DFT results

At the r2SCAN shifted to the HSE06 gap level, AcSc(BO3)2 (R-3) shows a refractive index at long wavelengths of 1.78, an electronic permittivity of 3.17, a refractive index at 589 nm of 1.80, a birefringence at long wavelengths of 0.063, a birefringence at 589 nm of 0.066 and a Abbe number of 58. At the r2SCAN+U shifted to the HSE06 gap level, Mg30NiVO32 (P4/mmm) shows a refractive index at long wavelengths of 1.72, an electronic permittivity of 2.96, a refractive index at 589 nm of 1.74, a birefringence at long wavelengths of 0.000, a birefringence at 589 nm of 0.000 and a Abbe number of 59. According to r2SCAN+rVV10 shifted to the HSE06 gap, RbKSb2S4 (C2) has a refractive index at long wavelengths of 2.36, an electronic permittivity of 5.55, a refractive index at 589 nm of 2.57, a birefringence at long wavelengths of 0.545, a birefringence at 589 nm of 0.742 and an onset of direct absorption at 1 per μm of 2.54 eV. According to r2SCAN+U shifted to the HSE06 gap, CrPO4 (Pnma) has a refractive index at long wavelengths of 1.85, an electronic permittivity of 3.42, a refractive index at 589 nm of 1.88, a birefringence at long wavelengths of 0.051, a birefringence at 589 nm of 0.058 and a Abbe number of 37. At the r2SCAN+rVV10 shifted to the HSE06 gap level, C18H32O22Y2 (P-1) shows a refractive index at long wavelengths of 1.72, an electronic permittivity of 2.97, a refractive index at 589 nm of 1.81, a birefringence at long wavelengths of 0.324, a birefringence at 589 nm of 0.431 and a Abbe number of 10. At the r2SCAN+rVV10 shifted to the HSE06 gap level, Sr2BiI (R-3m) shows a refractive index at long wavelengths of 2.58, an electronic permittivity of 6.65, a refractive index at 589 nm of 3.07, a birefringence at long wavelengths of 0.050, a birefringence at 589 nm of 0.044 and an onset of direct absorption at 1 per μm of 1.68 eV. At the r2SCAN shifted to the HSE06 gap level, K3Si(NO3)F6 (P63/mmc) shows a refractive index at long wavelengths of 1.46, an electronic permittivity of 2.12, a refractive index at 589 nm of 1.47, a birefringence at long wavelengths of 0.109, a birefringence at 589 nm of 0.117 and a Abbe number of 69. At the r2SCAN+U shifted to the HSE06 gap level, ZnMnGeO4 (Pnma) shows a refractive index at long wavelengths of 1.87, an electronic permittivity of 3.51, a refractive index at 589 nm of 1.91, a birefringence at long wavelengths of 0.064, a birefringence at 589 nm of 0.066 and a Abbe number of 30. At the r2SCAN shifted to the HSE06 gap level, Rb2KRhF6 (Fm-3m) shows a refractive index at long wavelengths of 1.50, an electronic permittivity of 2.26, a refractive index at 589 nm of 1.51, a Abbe number of 70, an onset of direct absorption at 1 per μm of 8.18 eV and a computed onset above band gap of 3.47 eV. At the r2SCAN shifted to the HSE06 gap level, Gd2Cu2O2TeS (P4mm) shows a refractive index at long wavelengths of 2.71, an electronic permittivity of 7.36, a refractive index at 589 nm of 2.99, a birefringence at long wavelengths of 0.074, a birefringence at 589 nm of 0.154 and an onset of direct absorption at 1 per μm of 2.23 eV. According to r2SCAN shifted to the HSE06 gap + spin-orbit coupling, Ba3BiI3 (Pm-3m) has a refractive index at long wavelengths of 2.43, an electronic permittivity of 5.90, a refractive index at 589 nm of 2.27, an onset of direct absorption at 1 per μm of 0.87 eV, a computed onset above band gap of 0.01 eV and an onset of direct absorption at 10 per μm of 1.97 eV. According to r2SCAN shifted to the HSE06 gap, SrBi2IrO6 (P21/c) has a refractive index at long wavelengths of 2.58, an electronic permittivity of 6.66, a refractive index at 589 nm of 2.47, a birefringence at long wavelengths of 0.205, a birefringence at 589 nm of 0.663 and an onset of direct absorption at 1 per μm of 1.40 eV.